Simulation summary

According to r2SCAN with HSE06 band edges, Dy vacancy in Dy2O3 (space group Ia-3) (site 8a at 0 0 0) has a unpaired electrons outside 4f shells (charge -2) of 1 and a unpaired electrons outside 4f shells (charge -3) of 0.00.